SrCeN2 [P4/nmm] was studied in r²SCAN, where its calculated band gap equals 0.57 eV.
HgPtF6 [R-3] was studied in HSE, where its calculated band gap equals 3.86 eV.